Computed values

- HfO2 with a HfZn metal gate: r2SCAN (remark: a learned potential made the glass; this method failed a lab check: effective work function on HfO₂) effective workfunction Φ_eff 3.566 eV
- ZrO2 with an IrPt metal gate: r2SCAN (remark: a learned potential made the glass; this method failed a lab check: effective work function on HfO₂) effective workfunction Φ_eff 5.04 eV
- SiO2 with a Co3Zr metal gate: r2SCAN (remark: a learned potential made the glass) effective workfunction Φ_eff 3.885 eV, work function of the separated electrode 3.444 eV